DFT results

Formula  Symmetry  Functional  Remark  Result
BeCdGe2P4  I-4  GGA-PBEsol  -  volume of the conventional unit cell (16 atoms) 315.1 Å³; volume per atom 19.69 Å³
rhombohedral LaPdCuZn  R3m  r2SCAN+D3(BJ)-ATM+SOC  -  volume of the conventional unit cell (hexagonal axes, Z = 3) 237.1 Å³
Mg2Au5Ge  Cmmm  r2SCAN meta-GGA  -  volume of the conventional unit cell 279.2 Å³; number of atoms in the cell 16
monoclinic Ca2Mn3O8  C2/m  GGA-PBEsol  not the ground state  volume of the conventional unit cell 294.2 Å³; number of formula units Z 2; volume per atom 11.32 Å³
rhombohedral ordered Sn0.1Ge0.9  R3m  HSE06 hybrid DFT  -  volume of the conventional unit cell (hexagonal axes, 30 atoms) 723.9 Å³; volume per atom 24.13 Å³
Ti3Cr2C2N3  I4mm  r2SCAN meta-GGA  -  volume of the conventional unit cell (20 atoms) 190.1 Å³; volume per atom 9.505 Å³
orthorhombic AgPt2Cu  Pmmm  HSE06 hybrid DFT  -  volume of the conventional unit cell 60.05 Å³; number of formula units Z 1
tetragonal Li2MnVO5  P4/nmm  PBE+U  -  volume of the conventional unit cell 208.1 Å³; number of atoms in the cell 18
trigonal InGa2P2As  P3m1  GGA-PBEsol  -  volume of the conventional unit cell 136.0 Å³; number of formula units Z 1
trigonal TaW2MoP4  P3m1  DFT-LDA  -  volume of the conventional unit cell 114.5 Å³; number of atoms in the cell 8
cubic Au2Se  Pn-3m  GGA-PBE  -  volume of the conventional unit cell (6 atoms) 175.6 Å³
PdSe2  Pa-3  MACE-MPA-0 (machine-learned potential)  -  volume of the conventional unit cell 245.0 Å³; number of atoms in the cell 12
CaPdSi3  I4mm  r2SCAN meta-GGA  -  volume of the conventional unit cell (10 atoms) 175.9 Å³
HfO2  P42/nmc  optB88-vdW  -  volume of the conventional unit cell (6 atoms) 67.71 Å³
SnGe3Se4  Cm  DFT-LDA  -  volume of the conventional unit cell (16 atoms) 430.1 Å³
beta-Fe2O3  -  r2SCAN+U  -  volume of the conventional unit cell 836.0 Å³; number of atoms in the cell 80
trigonal VHfWC3  P-3m1  r2SCAN+SOC  -  volume of the conventional unit cell 126.2 Å³; number of atoms in the cell 12
tetragonal Li10SnP2S12  P42mc  r2SCAN meta-GGA  -  volume of the conventional unit cell (50 atoms) 992.3 Å³
trigonal Al6P5N  P31m  PET-OMAD-S (machine-learned potential)  -  volume of the conventional unit cell (Z = 1) 219.7 Å³
Mg2Zn4S5Se  Pmm2  HSE06 hybrid DFT  -  volume of the conventional unit cell (12 atoms) 206.6 Å³; volume per atom 17.22 Å³
MgO  Fm-3m  MACE-MPA-0+D3(BJ) (machine-learned potential)  -  volume of the conventional unit cell 74.63 Å³; number of formula units Z 4
rhombohedral Sn2ZrNbO6  R3m  MACE-MPA-0 (machine-learned potential)  -  volume of the conventional unit cell (hexagonal axes) 449.9 Å³; number of formula units Z 3; volume per atom 15.00 Å³
rhombohedral Ti2NbCo6Ni3  R3m  HSE06 hybrid DFT  -  volume of the conventional unit cell (hexagonal axes, 36 atoms) 406.2 Å³; volume per atom 11.28 Å³
hexagonal NbReS2Te2  P-6m2  PBE+D3(BJ)  -  volume of the conventional unit cell 126.4 Å³; number of atoms in the cell 6